First-principles data

r2SCAN meta-GGA gives the (010) surface of CuAu₄Pd₃ (space group C2/m) (6.0 Å thick film) a γ_surf of 1.40 J m-2.

r2SCAN meta-GGA predicts that the (112) surface of MoVHf (space group Imma) has a γ_surf of 2.68 J m-2.

r2SCAN meta-GGA gives the (111) surface of Al₆Mn (space group Cmcm) (top layer Al, then Al and Al) a γ_surf of 1.19 J m-2.

r2SCAN meta-GGA gives the (001) surface of Fe3Ir4 (space group I4/mmm) a γ_surf of 2.92 J m-2.

r2SCAN+U predicts that the (001) surface of α-manganese molybdate has a γ_surf of 0.41 J m-2.

r2SCAN meta-GGA predicts that the (001) surface of Mo₃Tm₂Si₄ (space group P2₁/c) (top layer half a layer of Mo, then Tm) has a γ_surf of 2.28 J m-2.

r2SCAN meta-GGA gives the (100) surface of Zr₈C₂N (space group C2/m) (top layer Zr, then Zr₃C) a γ_surf of 1.76 J m-2.

r2SCAN meta-GGA predicts that the (203̄) surface of Cu₂KH₃P₂O₈F₂ (space group C2/m) (remark: may be polar) has a γ_surf of 0.38 J m-2.

r2SCAN meta-GGA predicts that the (110) surface of Co₂ScSi (space group Fm3̄m) has a γ_surf of 1.82 J m-2.

r2SCAN meta-GGA gives the (11-21) surface of CaCu5-type LaNi5 (space group P6/mmm) a γ_surf of 1.81 J m-2.

r2SCAN meta-GGA predicts that the (101̄1) surface of NbHf₃C₂N₂ (space group R3̄m) (top layer half a layer of Nb, then N) has a γ_surf of 2.97 J m-2.

r2SCAN meta-GGA gives the (100) surface of SnAg₂Y₂ (space group P4/mbm) (15.2 Å thick film) a γ_surf of 1.10 J m-2.

r2SCAN+rVV10 predicts that the (001) surface of TaNiGe (space group Pnma) (7.1 Å film) has a γ_surf of 2.86 J m-2.

TM predicts that the (100) surface of MoAgLiO₄ (space group I4̄) (12.6 Å thick film) (remark: doubtful: it includes the strain energy of another functional's geometry) has a γ_surf of 0.34 J m-2.

r2SCAN meta-GGA gives the (20-23) surface of ZrBeSi (space group P63/mmc) a γ_surf of 2.22 J m-2.

r2SCAN+rVV10 predicts that the (101) surface of Bi₅S₇ (space group C2/m) has a γ_surf of 0.40 J m-2.

r2SCAN meta-GGA predicts that the (011) surface of CuHf₃N (space group Cmcm) has a γ_surf of 2.16 J m-2.

GGA-PBEsol gives the (112̄0) surface of RhTi₅Sb₃ (space group P6₃/mcm) a γ_surf of 1.44 J m-2.

r2SCAN+D3(BJ) gives the (101̄0) surface of Zn₃Au₂ (space group P3̄m1) (11.1 Å thick film) a γ_surf of 1.49 J m-2.

r2SCAN+rVV10 gives the (211) surface of antifluorite Rb2Te (space group Fm-3m) a γ_surf of 0.31 J m-2.

r2SCAN meta-GGA gives the (101̄1) surface of AlFe₃Sc₂ (space group P6₃/mmc) (top layer half a layer of Al, then ScFe) a γ_surf of 1.96 J m-2.

r2SCAN meta-GGA gives the (331) surface of AlCo₂Si (space group Fm3̄m) a γ_surf of 2.23 J m-2.

r2SCAN+rVV10 predicts that the (11-20) surface of LiBiSe2 (space group P3m1) has a γ_surf of 0.51 J m-2.

r2SCAN meta-GGA gives the (211) surface of L21 InAu₂Sc a γ_surf of 1.12 J m-2.